Simulation summary

hexagonal perovskite Ba5Ta4O15; r2SCAN meta-GGA; Fröhlich binding energy for holes 298 meV; electron polaron binding energy (Fröhlich model) 213 meV
Ba4Te2SeS (P2/m); r2SCAN meta-GGA; Fröhlich binding energy for holes 51 meV; electron polaron binding energy (Fröhlich model) 42 meV
Sr2ZnO3 (C2/c); r2SCAN meta-GGA; Fröhlich binding energy for holes 299 meV; electron polaron binding energy (Fröhlich model) 108 meV
HfTiO4 (P-1); r2SCAN meta-GGA; Fröhlich binding energy for holes 228 meV; electron polaron binding energy (Fröhlich model) 391 meV
YOF (P21/c); r2SCAN meta-GGA; Fröhlich binding energy for holes 358 meV; electron polaron binding energy (Fröhlich model) 159 meV
CuBe2GaTe4 (I-42m); r2SCAN meta-GGA; Fröhlich binding energy for holes 8 meV; electron polaron binding energy (Fröhlich model) 8 meV
beta-Si3N4 (P63/m); r2SCAN meta-GGA; Fröhlich binding energy for holes 166 meV; electron polaron binding energy (Fröhlich model) 127 meV
ZnAlPS (R3m); r2SCAN meta-GGA; Fröhlich binding energy for holes 32 meV; electron polaron binding energy (Fröhlich model) 25 meV